Computed values

With r2SCAN+rVV10, we obtain for TlNbI3Br2Cl (Cc) a total magnetic moment of 0.00 μB per formula unit.
With r2SCAN+U, we obtain for LiVO2 (C2/m) (remark: the magnetic order is undecided) a net moment per formula unit of 0.00 μB.
Calculations on the osmium zinc hydride OsZn<sub>2</sub>H<sub>6</sub> (Fm-3m, #225) with r²SCAN yield a total magnetic moment per formula unit of 0.00 μB.
With r²SCAN, we obtain for Mn2Co11Pt7 (P-1) a total spin moment of 31.54 μB/formula unit.